Computed values

## TaWMo4CuIr (Pmm2)
MACE-MPA-0 (machine-learned potential) results
unit-cell volume: 123.9 Å³
number of atoms in the cell: 8

## MgVO2 (I41/amd)
r2SCAN results
unit-cell volume: 153.9 Å³
number of formula units Z: 4

## GeMo (P-6m2)
PBE results
unit-cell volume: 32.06 Å³
number of formula units Z: 1

## Hf3Mn2Pd (P4/mmm)
SevenNet-0 (machine-learned potential) results
unit-cell volume: 99.33 Å³
number of formula units Z: 1

## LaMg7 (P4/mmm)
PBEsol results
unit-cell volume: 196.8 Å³
number of atoms in the cell: 8

## AgAlCdTe3 (Cm)
PBEsol results
unit-cell volume: 375.9 Å³
number of formula units Z: 2
volume per atom: 31.33 Å³

## InNb3O6 (P-421m)
r2SCAN results
unit-cell volume (Z = 8): 1078 Å³

## TiTaSi2 (Pmm2)
PBE results
unit-cell volume (4 atoms): 61.27 Å³

## Mo2Se8TaW (Pmm2)
LDA results
unit-cell volume: 236.8 Å³
number of formula units Z: 1

## CuVO4 (C2/c)
r²SCANh results
unit-cell volume: 296.6 Å³
number of formula units Z: 4

## GeO4Sn (Cmmm)
SevenNet-l3i5+D3(BJ) (machine-learned potential) results
unit-cell volume: 131.7 Å³
number of formula units Z: 2

## MgZn3Se3Te (Amm2)
BLYP results
unit-cell volume: 442.2 Å³
number of atoms in the cell: 16

## Ir3In (Pm-3m)
LDA results
unit-cell volume: 60.26 Å³
number of atoms in the cell: 4

## MoRuSi2Sm (I-4m2)
PBEsol results
unit-cell volume (10 atoms): 172.3 Å³

## YMo5 (P4/mmm)
r2SCAN results
unit-cell volume (Z = 13): 1402 Å³

## AgSbSi (R3m)
r²SCAN+D4 results
unit-cell volume (hexagonal axes, Z = 3): 252.6 Å³
volume per atom: 28.07 Å³